Formula, Symmetry, Case, Method, Remark, Result
orthorhombic SrCaSi(100) on cubic ScN(100), -, -, r2SCAN+rVV10 with HSE06 band edges, -, valence offset (film less substrate) 0.82 eV; conduction offset (film less substrate) 0.74 eV
In2Ga2BAs5, "Cm, #8", +1% uniaxial deformation along [100], PBEsol, -, volume 22.7 Å³/atom
Cr2RuRh, "Pmmn, #59", -, r²SCAN, "metallic, and in good metals electrons carry most of the heat", bulk over shear modulus 2.05; longitudinal sound speed 5.85 km/s; transverse sound speed 3.18 km/s; mean sound speed 3.55 km/s; Debye temperature 445 K; minimum lattice thermal conductivity 1.2 W/(m K)
BaSr3Zn4Sn19, "R3m, #160", -, r2SCAN+rVV10, -, lattice thermal conductivity in its best direction at 300 K by the Boltzmann equation in r2SCAN 0.31 W/(m K)